According to PET-MAD-S 1.6 (machine-learned potential), HgCdSTe (space group R3m, No. 160) has a cell volume V (hexagonal axes) of 365.3 Å³, a number of formula units Z of 3 and a volume per atom of 30.44 Å³.

At the PBEsol level, MgHfAs2 (space group R-3m, No. 166) shows a cell volume V (hexagonal axes, 12 atoms) of 240.7 Å³.

According to rSCAN, rock-salt TlBr (space group Fm-3m) has a cell volume V of 296.3 Å³, a number of atoms in the cell of 8 and a volume per atom of 37.04 Å³.

At the SevenNet-l3i5 (machine-learned potential) level, Mg3Zn2S3Se2 (space group R3m, No. 160) shows a cell volume V (hexagonal axes) of 701.6 Å³ and a number of formula units Z of 3.

At the HISS level, Sc6C (space group P-31m, No. 162) shows a cell volume V (7 atoms) of 158.1 Å³.

According to PBEsol, FeCoB2 (space group Imma, No. 74) has a cell volume V (16 atoms) of 123.0 Å³ and a volume per atom of 7.687 Å³.

According to HSE06, BaY4Ge3Si2O17 (space group P21/m) has a cell volume V (Z = 2) of 756.0 Å³.

At the r2SCAN level, Zr5TiN6 (space group C2/m) shows a cell volume V of 280.1 Å³ and a number of atoms in the cell of 24.

According to r2SCAN, NbNiGa (space group F-43m, No. 216) has a cell volume V of 186.1 Å³ and a number of atoms in the cell of 12.

At the r2SCAN level, Ba3Sn4Ge2 (space group P-3m1, No. 164) shows a cell volume V (Z = 1) of 299.5 Å³.

According to PBE+D3(BJ), Hg4SSe2Te (space group P3m1, No. 156) has a cell volume V of 240.2 Å³ and a number of atoms in the cell of 8.

According to r²SCAN+SOC, BaSrSn2Te4 (space group P2/m) has a cell volume V (8 atoms) of 295.6 Å³.

At the r²SCAN+U level, NbVO4 (space group Cmm2) shows a cell volume V (12 atoms) of 133.7 Å³.

At the HSE06 level, Sc2Ru3Al (space group Cmmm, No. 65) shows a cell volume V (12 atoms) of 181.7 Å³ and a volume per atom of 15.14 Å³.

According to r2SCAN, Bi6NpO12 (space group R-3) has a cell volume V (hexagonal axes) of 927.4 Å³ and a number of atoms in the cell of 57.

According to PBEsol, PbCdGeS4 (space group I-4, No. 82) has a cell volume V of 380.5 Å³, a number of formula units Z of 2 and a volume per atom of 27.18 Å³.

At the PBEsol level, cubic CsPbBr3 (space group Pm-3m) shows a cell volume V (5 atoms) of 203.5 Å³.

According to r²SCANh, InAlSiO4 (space group P63, No. 173) has a cell volume V of 696.8 Å³, a number of formula units Z of 6 and a volume per atom of 16.59 Å³.

According to PET-OMat-S+D3(BJ) (machine-learned potential), Ga5P4As (space group I-4, No. 82) has a cell volume V of 413.5 Å³ and a number of formula units Z of 2.

At the r²SCAN+rVV10 level, TaTiCN (space group R3m, No. 160) shows a cell volume V (hexagonal axes) of 124.1 Å³ and a number of atoms in the cell of 12.

At the PET-OMat-S+D3(BJ) (machine-learned potential) level, LaYSe3 (space group Pnma, No. 62) shows a cell volume V (Z = 4) of 549.8 Å³.

At the r2SCAN level, Ba3Sr2Mg2 (space group R-3m, No. 166) shows a cell volume V (hexagonal axes, 21 atoms) of 996.5 Å³ and a volume per atom of 47.45 Å³.

According to PBE, Ti2PtCu (space group P4mm) has a cell volume V of 61.20 Å³ and a number of atoms in the cell of 4.

At the PET-MAD-S 1.6 (machine-learned potential) level, Cs2SrCaI6 (space group Fm-3m, No. 225) shows a cell volume V (40 atoms) of 1989 Å³.